## HfTiO4 (space group P-1)
the Bethe-Salpeter equation (on r2SCAN's bands) results
lowest singlet exciton binding energy from the Bethe–Salpeter equation: 0.951 eV
singlet–triplet energy gap ΔEST: 72.2 meV
oscillator strength of the first bright exciton along its strongest polarization direction: 0.7 per nm³
total oscillator strength of the lowest bright exciton: 0.24 per nm³
splitting between the lowest singlet and the first non-dark singlet: 69 meV
energy of the first bright exciton relative to the lowest singlet exciton: 143 meV

## InTaF6 (space group R-3, No. 148)
the Bethe-Salpeter equation (on r2SCAN's bands) results
lowest singlet exciton binding energy from the Bethe–Salpeter equation: 1.121 eV
energy of the first bright exciton relative to the lowest singlet exciton: 0.000 meV
splitting between the lowest singlet and the first non-dark singlet: 0.000 meV
total oscillator strength of the lowest bright exciton: 0.25 per nm³
oscillator strength of the first bright exciton along its strongest polarization direction: 0.4 per nm³
singlet–triplet energy gap ΔEST: 987.5 meV

## SbAs9Cl26 (space group P1, No. 1)
the Bethe-Salpeter equation (on r2SCAN's bands) results
lowest singlet exciton binding energy from the Bethe–Salpeter equation: 0.857 eV
singlet–triplet energy gap ΔEST: 323.1 meV
oscillator strength of the first bright exciton along its strongest polarization direction: 0.7 per nm³
total oscillator strength of the lowest bright exciton: 0.23 per nm³
splitting between the lowest singlet and the first non-dark singlet: 451 meV
energy of the first bright exciton relative to the lowest singlet exciton: 451 meV

## SmHgW2O8 (space group P-1)
the Bethe-Salpeter equation (on r2SCAN's bands) results
lowest singlet exciton binding energy from the Bethe–Salpeter equation: 0.775 eV
energy of the first bright exciton relative to the lowest singlet exciton: 0.000 meV
splitting between the lowest singlet and the first non-dark singlet: 0.000 meV
total oscillator strength of the lowest bright exciton: 1.42 per nm³
oscillator strength of the first bright exciton along its strongest polarization direction: 4.3 per nm³
singlet–triplet energy gap ΔEST: 632.5 meV

## orthorhombic CaHfO3 (space group Pnma), gap: HSE06
the Bethe-Salpeter equation (on r2SCAN's bands) results
lowest singlet exciton binding energy from the Bethe–Salpeter equation: 0.557 eV
energy of the first bright exciton relative to the lowest singlet exciton: 0.000 meV
splitting between the lowest singlet and the first non-dark singlet: 0.000 meV
total oscillator strength of the lowest bright exciton: 1.41 per nm³
oscillator strength of the first bright exciton along its strongest polarization direction: 4.2 per nm³
singlet–triplet energy gap ΔEST: 55.2 meV